DFT results

1. triclinic FeSnF<sub>6</sub> in P-1, triclinic: r2SCAN+U isochoric heat capacity (50 K) 36.8 J/(mol K), isochoric heat capacity (100 K) 87.2 J/(mol K), isochoric heat capacity (200 K) 143.2 J/(mol K), isochoric heat capacity (298 K) 167.2 J/(mol K), isochoric heat capacity (600 K) 190.4 J/(mol K), isochoric heat capacity (1000 K) 196.0 J/(mol K)
2. cubic Nb<sub>3</sub>Te in Pm-3n, cubic: r2SCAN isochoric heat capacity (50 K) 23.2 J/(mol K), isochoric heat capacity (100 K) 62.4 J/(mol K), isochoric heat capacity (200 K) 87.6 J/(mol K), isochoric heat capacity (298 K) 94.0 J/(mol K), isochoric heat capacity (600 K) 98.4 J/(mol K), isochoric heat capacity (1000 K) 99.2 J/(mol K)
3. orthorhombic CsPr(SO<sub>4</sub>)<sub>2</sub> in Pnna, orthorhombic: r2SCAN isochoric heat capacity (50 K) 56 J/(mol K), isochoric heat capacity (100 K) 107 J/(mol K), isochoric heat capacity (200 K) 163 J/(mol K), isochoric heat capacity (298 K) 200 J/(mol K), isochoric heat capacity (600 K) 259 J/(mol K), isochoric heat capacity (1000 K) 282 J/(mol K)
4. CdBeS2 in I-42d: r2SCAN isochoric heat capacity (50 K) 19.6 J/(mol K), isochoric heat capacity (100 K) 41.2 J/(mol K), isochoric heat capacity (200 K) 70.4 J/(mol K), isochoric heat capacity (298 K) 83.6 J/(mol K), isochoric heat capacity (600 K) 95.2 J/(mol K), isochoric heat capacity (1000 K) 98.0 J/(mol K)
5. RbAg3Se2 in C2/m: r2SCAN isochoric heat capacity (50 K) 91.8 J/(mol K), isochoric heat capacity (100 K) 127.8 J/(mol K), isochoric heat capacity (200 K) 143.4 J/(mol K), isochoric heat capacity (298 K) 147.0 J/(mol K), isochoric heat capacity (600 K) 148.8 J/(mol K), isochoric heat capacity (1000 K) 149.4 J/(mol K)
6. Pd4Se in P-421c: r2SCAN isochoric heat capacity (50 K) 51.0 J/(mol K), isochoric heat capacity (100 K) 93.0 J/(mol K), isochoric heat capacity (200 K) 115.0 J/(mol K), isochoric heat capacity (298 K) 120.0 J/(mol K), isochoric heat capacity (600 K) 123.5 J/(mol K), isochoric heat capacity (1000 K) 124.5 J/(mol K); vs expt.: heat capacity 32.75 cal/(mol K) (298.15 K, adiabatic calorimetry)
7. hexagonal Zn<sub>2</sub>Ni<sub>3</sub>O<sub>8</sub> in P6<sub>3</sub>mc, hexagonal: r2SCAN+U isochoric heat capacity (50 K) 21 J/(mol K), isochoric heat capacity (100 K) 72 J/(mol K), isochoric heat capacity (200 K) 166 J/(mol K), isochoric heat capacity (298 K) 228 J/(mol K), isochoric heat capacity (600 K) 294 J/(mol K), isochoric heat capacity (1000 K) 313 J/(mol K)
8. tetragonal Sr<sub>4</sub>PbO<sub>5</sub> in I4, tetragonal: r2SCAN isochoric heat capacity (50 K) 58 J/(mol K), isochoric heat capacity (100 K) 132 J/(mol K), isochoric heat capacity (200 K) 202 J/(mol K), isochoric heat capacity (298 K) 226 J/(mol K), isochoric heat capacity (600 K) 243 J/(mol K), isochoric heat capacity (1000 K) 247 J/(mol K)
9. monoclinic CsSO<sub>3</sub>F in P2<sub>1</sub>/c, monoclinic: r2SCAN isochoric heat capacity (50 K) 53.4 J/(mol K), isochoric heat capacity (100 K) 70.8 J/(mol K), isochoric heat capacity (200 K) 91.2 J/(mol K), isochoric heat capacity (298 K) 106.2 J/(mol K), isochoric heat capacity (600 K) 130.8 J/(mol K), isochoric heat capacity (1000 K) 141.6 J/(mol K)
10. monoclinic SrSb<sub>2</sub>O<sub>4</sub> in C2/m, monoclinic: r2SCAN+rVV10 isochoric heat capacity (50 K) 35.0 J/(mol K), isochoric heat capacity (100 K) 75.6 J/(mol K), isochoric heat capacity (200 K) 121.1 J/(mol K), isochoric heat capacity (298 K) 142.8 J/(mol K), isochoric heat capacity (600 K) 164.5 J/(mol K), isochoric heat capacity (1000 K) 170.8 J/(mol K)
11. orthorhombic BaCaZnAs<sub>2</sub> in Cmc2<sub>1</sub>, orthorhombic: r2SCAN+rVV10 isochoric heat capacity (50 K) 46.5 J/(mol K), isochoric heat capacity (100 K) 90.0 J/(mol K), isochoric heat capacity (200 K) 114.0 J/(mol K), isochoric heat capacity (298 K) 119.5 J/(mol K), isochoric heat capacity (600 K) 123.5 J/(mol K), isochoric heat capacity (1000 K) 124.0 J/(mol K)
12. Na3Mg2UTe6 in C2/m, no. 12: r2SCAN+rVV10 isochoric heat capacity (50 K) 140 J/(mol K), isochoric heat capacity (100 K) 235 J/(mol K), isochoric heat capacity (200 K) 281 J/(mol K), isochoric heat capacity (298 K) 290 J/(mol K), isochoric heat capacity (600 K) 298 J/(mol K), isochoric heat capacity (1000 K) 299 J/(mol K)
13. monoclinic Ba<sub>3</sub>Y<sub>2</sub>Cu<sub>2</sub>PtO<sub>10</sub> in C2/m, monoclinic: r2SCAN isochoric heat capacity (50 K) 77 J/(mol K), isochoric heat capacity (100 K) 184 J/(mol K), isochoric heat capacity (200 K) 313 J/(mol K), isochoric heat capacity (298 K) 373 J/(mol K), isochoric heat capacity (600 K) 427 J/(mol K), isochoric heat capacity (1000 K) 441 J/(mol K)
14. monoclinic Sr<sub>3</sub>MgCoO<sub>6</sub> in C2/c, monoclinic: r2SCAN+U isochoric heat capacity (50 K) 29 J/(mol K), isochoric heat capacity (100 K) 92 J/(mol K), isochoric heat capacity (200 K) 180 J/(mol K), isochoric heat capacity (298 K) 222 J/(mol K), isochoric heat capacity (600 K) 260 J/(mol K), isochoric heat capacity (1000 K) 268 J/(mol K)
15. orthorhombic Li<sub>2</sub>VO<sub>2</sub>(PO<sub>4</sub>) in Pna2<sub>1</sub>, orthorhombic: r2SCAN isochoric heat capacity (50 K) 16 J/(mol K), isochoric heat capacity (100 K) 60 J/(mol K), isochoric heat capacity (200 K) 129 J/(mol K), isochoric heat capacity (298 K) 168 J/(mol K), isochoric heat capacity (600 K) 219 J/(mol K), isochoric heat capacity (1000 K) 237 J/(mol K)
16. monoclinic Cd<sub>2</sub>ZrF<sub>8</sub>·6H<sub>2</sub>O in C2/c, monoclinic: r2SCAN+rVV10 isochoric heat capacity (50 K) 78 J/(mol K), isochoric heat capacity (100 K) 188 J/(mol K), isochoric heat capacity (200 K) 339 J/(mol K), isochoric heat capacity (298 K) 423 J/(mol K), isochoric heat capacity (600 K) 539 J/(mol K), isochoric heat capacity (1000 K) 603 J/(mol K)